{"compound": "Ca(O2)2", "space_group": "P4/mmm", "method": "r²SCAN", "unit-cell volume [Å³]": 66.30, "number of formula units Z": 1, "volume per atom [Å³]": 13.26}
{"compound": "Mg3ICl5", "space_group": "P31m", "method": "PET-OMAD-S+D3(BJ) (machine-learned potential)", "unit-cell volume (9 atoms) [Å³]": 209.8}
{"compound": "MnIrCoGe", "space_group": "F-43m", "method": "r²SCAN-L", "unit-cell volume (Z = 4) [Å³]": 210.4}
{"compound": "SnSe", "space_group": "I4/m", "method": "r²SCAN+rVV10", "unit-cell volume [Å³]": 520.2, "number of atoms in the cell": 16}
{"compound": "Rb3OBr", "space_group": "Pm-3m", "method": "r²SCAN+rVV10", "unit-cell volume [Å³]": 159.8, "number of formula units Z": 1, "volume per atom [Å³]": 31.95}
{"compound": "CrSi2-type WAl2", "space_group": "P6222", "method": "LDA", "unit-cell volume [Å³]": 133.2, "number of formula units Z": 3, "volume per atom [Å³]": 14.81}
{"compound": "W6MoTe14", "space_group": "P6_3/m", "method": "HSE06", "unit-cell volume (Z = 2) [Å³]": 1141}
{"compound": "AlIn2B3N6", "space_group": "Cm", "method": "PBEsol", "unit-cell volume (Z = 2) [Å³]": 255.6, "volume per atom [Å³]": 10.65}
{"compound": "Cu2CdSnS2Se2", "space_group": "C2", "method": "HSE06", "unit-cell volume (16 atoms) [Å³]": 370.0}
{"compound": "Sn4GeSi7", "space_group": "Cm", "method": "PBEsol", "unit-cell volume (24 atoms) [Å³]": 591.5}
{"compound": "Sc3NiC4", "space_group": "Immm", "method": "SevenNet-0 (machine-learned potential)", "unit-cell volume (Z = 2) [Å³]": 179.2}
{"compound": "MgS2", "space_group": "Pnnm", "method": "r²SCAN", "unit-cell volume [Å³]": 116.6, "number of formula units Z": 2, "volume per atom [Å³]": 19.44}
{"compound": "alpha-B6O", "method": "r²SCAN", "unit-cell volume (hexagonal axes, Z = 6) [Å³]": 307.5}
{"compound": "α-cristobalite SiO2", "space_group": "P4_12_12", "method": "Vashishta (force field)", "unit-cell volume (12 atoms) [Å³]": 162.5}
{"compound": "vacancy-ordered double perovskite Cs2SnCl6", "method": "r²SCAN", "unit-cell volume [Å³]": 1140, "number of formula units Z": 4}
{"compound": "L12 ZrRh3", "space_group": "Pm-3m", "method": "HSE06+D3", "unit-cell volume (Z = 1) [Å³]": 57.44}